{"compound": "SiAsH", "space_group": "Pm", "method": "r²SCAN+rVV10", "volume per atom [Å^3/atom]": 17.4}
{"compound": "Ga2RuY6", "space_group": "#189", "method": "r2SCAN meta-GGA", "(ρλ)_max (worst transport axis) [×10⁻¹⁶ Ω m²]": 27.1}
{"compound": "Cd0.357Mg0.643SiAs2", "space_group": "#122", "system": "random mixed crystal", "method": "r2SCAN meta-GGA", "E_mix [meV per atom]": -0.6, "ΔH_mix/[x(1 − x)] [eV per shared site]": -0.011, "ρ_calc [g/cm^3]": 4.11, "relative volume of mixing ΔV_mix/V_Vegard [%]": 0.0}
{"compound": "Zr6SrO2F22", "space_group": "#186", "system": "oxygen vacancy (V_{O}), 2b position, fractional coordinates 1/3, 2/3, 0.35", "method": "DD-RSH-CAM", "remark": "further charges may be stable; The perfect crystal gains by a distortion that a defect or a carrier set off in another calculation, so it is probably unstable at 0 K, and these numbers are for the undistorted form", "(2+/0) transition level above the valence band [eV]": 7.68, "(2+/0) transition level below the conduction band [eV]": 1.57}
{"compound": "La6CuTe5", "space_group": "C2/m", "method": "r²SCAN+rVV10", "D(E_F) with spin-orbit interaction [per eV per atom]": 0.58}
{"compound": "Ag4OBrI", "space_group": "#107", "system": "with the lattice vectors of Na4OBrI", "method": "HSE06 hybrid DFT", "calculated energy band gap [eV]": 0.86}
{"compound": "copper hydrogen selenite (Cu(HSeO3)2)", "space_group": "#14", "method": "r²SCAN+rVV10", "rms atomic displacement of copper per Cartesian direction at 0 K [angstrom]": 0.045, "rms atomic displacement of hydrogen per Cartesian direction at 0 K [angstrom]": 0.130, "rms atomic displacement of selenium per Cartesian direction at 0 K [angstrom]": 0.043, "rms atomic displacement of oxygen per Cartesian direction at 0 K [angstrom]": 0.066}
{"compound": "α-zinc orthosilicate", "method": "r2SCAN meta-GGA", "hydrostatic pressure coefficient of the energy gap [meV/GPa]": 33.1, "calculated slope of E_g versus the natural logarithm of volume [eV]": -4.54, "calculated derivative of the smallest direct gap with respect to ln V [eV]": -4.54, "bulk modulus [GPa]": 137}
{"compound": "Ti3Pt3Ge2Sn", "space_group": "#119", "method": "DFT (PBEsol)", "lowest optical phonon frequency at Γ (imaginary shown as negative) [cm^-1]": 80.61}
{"compound": "RuMn2Si", "space_group": "#216", "method": "r2SCAN meta-GGA", "remark": "metallic, and in good metals electrons carry most of the heat", "Pugh's ratio B/G": 2.58, "longitudinal wave velocity [km/s]": 5.40, "v_t [km/s]": 2.73, "average sound speed v_avg [km/s]": 3.06, "Debye temperature T_D [K]": 390, "minimum phonon thermal conductivity [W/(m·K)]": 1.1}
{"compound": "AuAg2Mg3Y3", "space_group": "#189", "method": "r2SCAN meta-GGA", "EFG V_zz (Ag) [×10²¹ V/m²]": 4.06, "Ag-site field-gradient asymmetry parameter": 0.00}
{"compound": "Ga7BN8", "space_group": "#8", "method": "r2SCAN meta-GGA", "slope of E_g(T) at T = 300 K [meV/K]": -0.38, "zero-point renormalization of the band gap [meV]": -273, "band gap renormalization at 300 K [meV]": -329, "change in band gap from 0 to 300 K [meV]": -56, "orientationally averaged clamped-ion permittivity": 5.40}
{"compound": "AlZr3N", "space_group": "#63", "system": "+1.6% isotropic strain within the (010) plane", "method": "HSE06 hybrid DFT", "calculated energy band gap [eV]": 0.00}
{"compound": "Sc4Pt2AgZn", "space_group": "R-3m", "method": "r2SCAN meta-GGA", "shear modulus [GPa]": 42.7, "elastic modulus (E) [GPa]": 114, "Poisson coefficient": 0.34, "ρ_calc [g/cm^3]": 8.44, "bulk modulus [GPa]": 118, "universal elastic anisotropy index": 0.39}
{"compound": "AlWGe", "space_group": "#107", "method": "r2SCAN meta-GGA", "σ_abs/V for a small spherical nanoparticle in water at λ = 400–700 nm [μm²/μm³]": 8.4, "σ_abs/V for a small spherical nanoparticle in water at λ = 700–1350 nm [μm²/μm³]": 5.3}
{"compound": "hexagonal boron nitride", "system": "carbon-aluminum pair (C_{B}–Al_{B})", "method": "HSE06 hybrid DFT", "remark": "some electrons of Al_B–C_B(-2) may be the host's own; the host may rearrange around Al_B–C_B(-2)", "spin magnetic moment in the -2 charge state [Bohr magnetons]": 1}
{"compound": "CaSr2As2", "space_group": "#164", "method": "r²SCAN+rVV10", "energy above the hull (EAH) [meV per atom]": 80, "cohesive energy [eV per atom]": 3.74, "ρ_calc [g/cm^3]": 3.96}
{"compound": "PtFeMg4La2", "space_group": "#38", "method": "r²SCAN + SOC", "orbital moment μ_L of Pt for spins parallel to the c axis [Bohr magnetons]": 0.010, "Fe orbital magnetic moment (spin quantization axis along a) [Bohr magnetons]": 0.052, "Pt orbital magnetic moment (spin quantization axis along a) [Bohr magnetons]": -0.001}
{"compound": "WMn3O6", "space_group": "#148", "method": "Boltzmann equation in r²SCAN+U", "coherence fraction κ_C/κ_L at 300 K (r2SCAN+U, BTE) [%]": 33.33, "r2SCAN+U BTE mode-averaged phonon linewidth normalized by frequency at 300 K [%]": 6.05}
{"compound": "MoTe2/HgI2 van der Waals heterostructure", "method": "r²SCAN+rVV10 with HSE06 band edges", "conduction band step from HgI2 to MoTe2 [eV]": 0.133}
{"compound": "Al3Ni2U", "space_group": "#191", "method": "r2SCAN meta-GGA", "max. atomic-sphere spin moment m_s [Bohr magnetons]": 2.18}
{"compound": "VSbS2", "space_group": "#15", "method": "r2SCAN meta-GGA", "3d-projected electron count per V site in the occupied bands": 3.7, "vanadium 3d band centre (filled states only, Fermi level at zero) [eV]": -2.22, "5s-projected electron count per Sb site in the occupied bands": 1.9, "antimony 5s band centre (filled states only, Fermi level at zero) [eV]": -8.94, "5p-projected electron count per Sb site in the occupied bands": 2.8, "antimony 5p band centre (filled states only, Fermi level at zero) [eV]": -3.41}
{"compound": "KSi2P3", "space_group": "#15", "method": "r2SCAN meta-GGA", "46 component of the elastic stiffness tensor in Voigt notation [GPa]": 0.0}
{"compound": "Ni7Co2Fe3 (001) surface", "space_group": "#5", "system": "thickness t = 6.0 Å", "method": "DFT (PBEsol)", "electronic density of states near the Fermi level (within about 0.2 eV) [states/eV per atom]": 1.104, "maximum local spin moment [Bohr magnetons]": 2.860}
{"compound": "BaCF", "space_group": "#12", "system": "+1.5% shear deformation between [100] and [010]", "method": "HSE06+BSE", "electron–hole binding energy of the lowest direct excitonic state [eV]": 1.317, "RI at 589 nm (incl. excitons)": 1.829}
{"compound": "ZnHg2S3", "space_group": "#36", "method": "HSE06 hybrid DFT", "calculated energy band gap [eV]": 1.26}
{"compound": "ThRbCsCl6", "space_group": "#163", "method": "r²SCAN+rVV10", "Rb quadrupolar coupling magnitude [MHz]": 6.93, "highest ν_NQR(Rb) [MHz]": 3.47, "EFG V_zz (Th) [×10²¹ V/m²]": 7.44, "Th-site field-gradient asymmetry parameter": 0.00, "Th quadrupolar coupling magnitude [MHz]": 559, "highest ν_NQR(Th) [MHz]": 168}
{"compound": "Ca2B6O11", "space_group": "P21/c", "system": "C on O's site, site 4e at 0.11 0.64 0.03", "method": "HSE06 hybrid DFT", "remark": "further charges may be stable", "(0/-) acceptor level above the valence band [eV]": 3.53, "(0/-) acceptor level below the conduction band [eV]": 3.99, "(-/2-) double acceptor level above the valence band [eV]": 5.15, "(-/2-) double acceptor level below the conduction band [eV]": 2.37}
{"compound": "silver(II) sulphate (AgSO4)", "space_group": "#2", "method": "r2SCAN meta-GGA", "n-type DOS effective mass [m0]": 5.3, "300 K effective density of conduction-band states N_C [cm^-3]": 3.1e+20, "E(next same-spin CB) − E(lowest CB) [eV]": 0.04, "hole effective mass [m0]": 3.0, "density-of-states mass m_d* for holes [m0]": 8.4, "effective density of states in the valence band at 300 K [cm^-3]": 6.1e+20}
{"compound": "CsKNbVN4", "space_group": "Pmm2", "system": "2 + 2 superlattice", "method": "DD-RSH-CAM", "calculated energy band gap [eV]": 1.94}
{"compound": "Ca3SnSe4", "space_group": "Cmmm", "method": "r²SCAN+rVV10", "B_0 [GPa]": 54}
{"compound": "P3N3Br3F3", "space_group": "#36", "method": "r²SCAN+rVV10", "energy above the hull (EAH) [meV per atom]": 29, "cohesive energy [eV per atom]": 3.83, "ρ_calc [g/cm^3]": 3.03}